Formula  Symmetry  Method  Theoretical band gap [eV]
CaSeO₄  I4₁/amd, tetragonal  HISS+SOC  7.0
Ca₃Cu₂Cd₂P₄  P3̄m1, trigonal  HSE06  1.0